Calculations on ScB3C [Pbam] with r2SCAN yield a total magnetic moment of 0.00 μB per formula unit.